According to r2SCAN, In4Li3Ge4 [P-43m] has a cell volume V (Z = 1) of 246.8 Å³ and a volume per atom of 22.44 Å³.
According to PET-OMat-S (machine-learned potential), SnGe [P3m1] has a cell volume V of 363.3 Å³ and a number of formula units Z of 6.
At the r2SCAN+rVV10 level, AuRbBrCl2 [C2/m] shows a cell volume V (20 atoms) of 596.2 Å³ and a volume per atom of 29.81 Å³.
According to PBE+U, SnNiRbO4 [Pnma] has a cell volume V of 462.0 Å³ and a number of formula units Z of 4.
According to MACE-MPA-0 (machine-learned potential), BaMgBiCl [P4/nmm] has a cell volume V of 296.6 Å³, a number of atoms in the cell of 8 and a volume per atom of 37.08 Å³.
According to r2SCAN+rVV10, AgKS [Cmcm] has a cell volume V of 350.0 Å³, a number of atoms in the cell of 12 and a volume per atom of 29.17 Å³.
According to r2SCAN, In4Ni2Ba13 [Immm] has a cell volume V (Z = 2) of 1923 Å³ and a volume per atom of 50.60 Å³.
At the SevenNet-0+D3(BJ) (machine-learned potential) level, Sn2SiGeO8 [Pmmm] shows a cell volume V (12 atoms) of 127.8 Å³.
According to r2SCAN+D4, SrMgS2O8 [R-3] has a cell volume V (hexagonal axes) of 416.8 Å³, a number of atoms in the cell of 36 and a volume per atom of 11.58 Å³.
According to SCAN, Ga4SbBi3 [P-43m] has a cell volume V (8 atoms) of 247.8 Å³ and a volume per atom of 30.97 Å³.
According to PBEsol, PbBaSO6 [F-43m] has a cell volume V (Z = 4) of 557.0 Å³.
At the r2SCAN level, Ag2SiTe3 [P21/c] shows a cell volume V (24 atoms) of 710.2 Å³ and a volume per atom of 29.59 Å³.
At the PBEsol level, Al7Sr2Mg [P-4m2] shows a cell volume V (Z = 1) of 223.5 Å³.
At the r2SCAN+D4 level, AlNH2 [Cm] shows a cell volume V (8 atoms) of 77.75 Å³.
At the SevenNet-0 (machine-learned potential) level, Ti3ZrO8 [Immm] shows a cell volume V of 272.8 Å³ and a number of formula units Z of 2.
At the MACE-MPA-0 (machine-learned potential) level, Hf2SnPbO6 [P4/mmm] shows a cell volume V (Z = 1) of 143.0 Å³ and a volume per atom of 14.30 Å³.
At the PBE level, Au [Im-3m] (remark: doubtful) shows a cell volume V (2 atoms) of 36.00 Å³.
According to SevenNet-l3i5 (machine-learned potential), CrSi2-type TaGe2 has a cell volume V of 147.9 Å³ and a number of formula units Z of 3.
According to PET-OMat-S (machine-learned potential), Ge3SiO8 [Cmmm] has a cell volume V of 223.4 Å³, a number of atoms in the cell of 24 and a volume per atom of 9.308 Å³.
At the SCAN level, Cr3Si [Pm-3n] shows a cell volume V (Z = 2) of 90.08 Å³.
At the RPBE level, cubic NiRbF3 shows a cell volume V (Z = 1) of 73.61 Å³ and a volume per atom of 14.72 Å³.
At the WC level, SiSn [P63mc] shows a cell volume V of 219.1 Å³, a number of formula units Z of 4 and a volume per atom of 27.39 Å³.
According to HSE06+D3, InZnKSbAs [Pnma] has a cell volume V of 531.0 Å³, a number of atoms in the cell of 20 and a volume per atom of 26.55 Å³.
According to mBEEF, ordered Ta0.5Nb2.5In [I4/mmm] has a cell volume V (16 atoms) of 294.9 Å³.
According to PBEsol, ordered InSb0.2As0.8 [R3m] has a cell volume V (hexagonal axes) of 884.4 Å³, a number of atoms in the cell of 30 and a volume per atom of 29.48 Å³.
At the PBEsol level, Pd5MnMg4 [P4/mmm] (remark: not the ground state) shows a cell volume V (10 atoms) of 152.8 Å³.
According to r2SCAN+U, CoPO4 [Cmcm] has a cell volume V of 254.9 Å³ and a number of formula units Z of 4.
According to PBEsol, Ta2NbW2Si4 [C2/m] has a cell volume V (Z = 2) of 276.0 Å³.
At the LDA level, InPbN [P4/nmm] shows a cell volume V of 116.6 Å³ and a number of formula units Z of 2.
At the r2SCAN level, Zr3ZnN [Pm-3m] shows a cell volume V (5 atoms) of 87.18 Å³.
At the SG4 level, ordered InSb0.6As0.4 [C2] shows a cell volume V (20 atoms) of 636.3 Å³.
According to SevenNet-0+D3(BJ) (machine-learned potential), ScK2SbS4 [P2/m] has a cell volume V (Z = 1) of 191.0 Å³ and a volume per atom of 23.88 Å³.